DFT results

r2SCAN+rVV10 predicts that amorphous Ta56Nb44 oxide (remark: a learned potential made the glass) has an optical relative permittivity ε_opt of 4.27 and a static relative permittivity of 22.3.
r2SCAN+rVV10 gives a-Si₀.₆₁Ti₀.₁₈P₀.₁₄Zr₀.₀₇O₂.₀₇ (remark: a learned potential made the glass) an optical relative permittivity ε_opt of 2.63 and a static relative permittivity of 5.89.
r2SCAN+rVV10 predicts that a-Ge₁₁S₃₃Sb₃₁Se₂₅ (remark: a learned potential made the glass) has an optical relative permittivity ε_opt of 8.89 and a static relative permittivity of 19.9.
r2SCAN+rVV10 predicts that a-Si₀.₄Al₀.₃₁Hf₀.₂₉OxNy (N/(N+O) = 0.39) (remark: a learned potential made the glass) has an optical relative permittivity ε_opt of 3.91 and a static relative permittivity of 12.1.
r2SCAN+rVV10 gives a-Zn₀.₆₄Sn₀.₂₉Ga₀.₀₇O₁.₃₂₅ (remark: a learned potential made the glass) an optical relative permittivity ε_opt of 4.21 and a static relative permittivity of 14.9.
r2SCAN+rVV10 predicts that a-Al₀.₆₅Zr₀.₂₄Si₀.₁₁O₁.₆₇₅ (remark: a learned potential made the glass) has an optical relative permittivity ε_opt of 3.19 and a static relative permittivity of 11.5.
r2SCAN+rVV10 gives amorphous Si58Ge30Zr12 oxide (remark: a learned potential made the glass; the cells have voids) an optical relative permittivity ε_opt of 2.50 and a static relative permittivity of 5.33.
r2SCAN+rVV10 predicts that a-In₀.₈₇W₀.₁₃O₁.₆₉₅ (remark: a learned potential made the glass) has an optical relative permittivity ε_opt of 4.46 and a static relative permittivity of 19.0.
r2SCAN+rVV10 predicts that a-Ti₀.₄La₀.₃₄Al₀.₂₆O₁.₇ (remark: a learned potential made the glass) has an optical relative permittivity ε_opt of 4.17 and a static relative permittivity of 19.9.
r2SCAN+rVV10 predicts that a-In₀.₆₆Ga₀.₂₄Sn₀.₁O₁.₅₅ (remark: a learned potential made the glass) has an optical relative permittivity ε_opt of 4.34 and a static relative permittivity of 16.5.
r2SCAN+rVV10 gives a-Ta₀.₇₄Si₀.₂₆O₂.₃₇ (remark: a learned potential made the glass) an optical relative permittivity ε_opt of 3.52 and a static relative permittivity of 12.3.
r2SCAN+rVV10 gives amorphous Ge47Se53 (remark: a learned potential made the glass) an optical relative permittivity ε_opt of 10.3 and a static relative permittivity of 20.8.
r2SCAN+rVV10 gives amorphous Si78Al22 oxynitride with 55% N (remark: a learned potential made the glass) an optical relative permittivity ε_opt of 3.33 and a static relative permittivity of 7.59.
r2SCAN+rVV10 predicts that a-Si₀.₇₅Al₀.₂₅OxNy (N/(N+O) = 0.2) (remark: a learned potential made the glass) has an optical relative permittivity ε_opt of 2.53 and a static relative permittivity of 5.12.
r2SCAN+rVV10 gives a-Al₀.₅₉Si₀.₂₂La₀.₁₉O₁.₆₁ (remark: a learned potential made the glass) an optical relative permittivity ε_opt of 2.90 and a static relative permittivity of 10.4.
r2SCAN+rVV10 gives a-Si₀.₆₉B₀.₃₁OxNy (N/(N+O) = 0.15) (remark: a learned potential made the glass; the cells have voids) an optical relative permittivity ε_opt of 2.26 and a static relative permittivity of 3.87.
r2SCAN+rVV10 predicts that amorphous Sn56Si23In21 oxide (remark: a learned potential made the glass) has an optical relative permittivity ε_opt of 3.77 and a static relative permittivity of 12.4.
r2SCAN+rVV10 predicts that a-Ta₀.₈₂Zr₀.₁Si₀.₀₈O₂.₄₁ (remark: a learned potential made the glass) has an optical relative permittivity ε_opt of 4.09 and a static relative permittivity of 16.9.
r2SCAN+rVV10 predicts that amorphous In75Zn25 oxide (remark: a learned potential made the glass) has an optical relative permittivity ε_opt of 4.54 and a static relative permittivity of 15.8.
r2SCAN+rVV10 predicts that a-Hf₀.₅₄Y₀.₄₆O₁.₇₇ (remark: a learned potential made the glass) has an optical relative permittivity ε_opt of 4.24 and a static relative permittivity of 20.7.
r2SCAN+rVV10 predicts that a-Si₀.₅₆La₀.₃₆Ti₀.₀₈O₁.₈₂ (remark: a learned potential made the glass) has an optical relative permittivity ε_opt of 3.10 and a static relative permittivity of 12.2.
r2SCAN+rVV10 predicts that a-La₀.₉Zr₀.₁OxNy (N/(N+O) = 0.39) (remark: a learned potential made the glass) has an optical relative permittivity ε_opt of 5.56 and a static relative permittivity of 27.3.
r2SCAN+rVV10 gives a-Hf₀.₃₉La₀.₂₆Al₀.₂₄Ta₀.₁₁O₁.₈₀₅ (remark: a learned potential made the glass) an optical relative permittivity ε_opt of 4.03 and a static relative permittivity of 20.1.
r2SCAN+rVV10 gives a-Bi₀.₅₅Te₀.₄₅O₁.₇₂₅ (remark: a learned potential made the glass) an optical relative permittivity ε_opt of 4.93 and a static relative permittivity of 28.6.